Q: What does PBEsol give for CdZnS2 in No. 115?
A: The unit-cell volume is 87.22 Å³ and the number of atoms in the cell is 4.

Task: estimate the r²SCAN+rVV10 result for Cu3Ba2NaS5 in No. 12.
Answer: unit-cell volume (Z = 4) 922.2 Å³

Q: What does r2SCAN give for SnPt5P in No. 123?
A: The unit-cell volume is 111.2 Å³ and the number of formula units Z is 1.

Q: What does r2SCAN give for Al4V2Hf in No. 139?
A: The unit-cell volume is 221.2 Å³ and the number of formula units Z is 2.

Q: What does r²SCAN+rVV10 give for Ni2CaLiP2 in No. 164?
A: The unit-cell volume (6 atoms) is 84.84 Å³.

Task: estimate the r²SCAN+rVV10 result for GaCoLa2Sb in No. 123.
Answer: unit-cell volume 126.0 Å³ and number of formula units Z 1

Q: What does PBEsol give for Zr4NO in No. 47?
A: The unit-cell volume (12 atoms) is 188.0 Å³ and the volume per atom is 15.67 Å³.

Q: What does PBEsol give for YCd2Al2 in I4/mmm?
A: The unit-cell volume (10 atoms) is 211.0 Å³.

Q: What does MACE-MPA-0 (machine-learned potential) give for Ti2Pb3O7 in No. 139?
A: The unit-cell volume (Z = 2) is 329.6 Å³ and the volume per atom is 13.73 Å³.

Task: estimate the vdW-DF-C09 result for BaSbCl in No. 9 (remark: doubtful: it relaxed to a cell whose proportions differ from the given one's by over 8%).
Answer: unit-cell volume (12 atoms) 427.4 Å³

Q: What does PET-MAD-S 1.6 (machine-learned potential) give for LiKSe in No. 129?
A: The unit-cell volume is 146.6 Å³ and the number of atoms in the cell is 6.

Task: estimate the r2SCAN result for In2AuPt11Sc2 in No. 139.
Answer: unit-cell volume 517.1 Å³ and number of formula units Z 2

Task: estimate the r2SCAN result for ZnScRbBrCl5 in No. 1.
Answer: unit-cell volume (9 atoms) 271.1 Å³

Task: estimate the PET-OMat-S (machine-learned potential) result for Sn2Pb3S2Se3 in No. 160.
Answer: unit-cell volume (hexagonal axes, Z = 3) 838.6 Å³ and volume per atom 27.95 Å³

Task: estimate the r2SCAN result for Si2BAs in No. 122.
Answer: unit-cell volume 259.4 Å³ and number of formula units Z 4

Task: estimate the WC result for Ba2SO in Pmma.
Answer: unit-cell volume (Z = 2) 203.2 Å³ and volume per atom 25.40 Å³

Q: What does PET-MAD-S 1.6 (machine-learned potential) give for Pb2Ta in No. 180?
A: The unit-cell volume is 207.9 Å³ and the number of formula units Z is 3.

Task: estimate the PBEsol result for SrTeWO6 in No. 143.
Answer: unit-cell volume (Z = 1) 135.0 Å³ and volume per atom 15.00 Å³

Q: What does PBEsol give for Pb2SeTe in No. 115?
A: The unit-cell volume is 170.6 Å³ and the number of formula units Z is 1.

Q: What does r2SCAN give for Na2TlBi in Fm-3m?
A: The unit-cell volume (Z = 4) is 447.2 Å³.

Q: What does r2SCAN give for Nb2TaO8 in No. 2?
A: The unit-cell volume (22 atoms) is 294.4 Å³.

Task: estimate the MACE-MPA-0 (machine-learned potential) result for SrAg4BaO4 in C2.
Answer: unit-cell volume 385.3 Å³ and number of formula units Z 2

Q: What does optB86b-vdW give for Cd2SSe in No. 156?
A: The unit-cell volume is 108.7 Å³ and the number of formula units Z is 1.

Task: estimate the PBE result for MgPbSSe in No. 156.
Answer: unit-cell volume 125.2 Å³ and number of formula units Z 1

Task: estimate the HSE06 result for HgPtHf in No. 11.
Answer: unit-cell volume (Z = 2) 112.7 Å³

Q: What does PBEsol give for AlLi3La2Ge4 in No. 115?
A: The unit-cell volume is 188.6 Å³ and the number of atoms in the cell is 10.

Q: What does r2SCAN give for BeLaBO4 in No. 173?
A: The unit-cell volume (Z = 2) is 144.6 Å³.

Q: What does r²SCAN+D3 give for GaDy4SbS9 in No. 41?
A: The unit-cell volume (Z = 8) is 2579 Å³.

Q: What does SevenNet-l3i5 (machine-learned potential) give for Co10NbTa in No. 12?
A: The unit-cell volume is 282.8 Å³ and the number of formula units Z is 2.

Q: What does r2SCAN give for W5TaB2H in No. 38?
A: The unit-cell volume is 218.7 Å³, the number of formula units Z is 2 and the volume per atom is 12.15 Å³.

Task: estimate the MACE-MPA-0 (machine-learned potential) result for WHfC2 in No. 166.
Answer: unit-cell volume (hexagonal axes, 12 atoms) 134.8 Å³

Task: estimate the r2SCAN result for TiAc2N3H in No. 71.
Answer: unit-cell volume 209.2 Å³ and number of formula units Z 2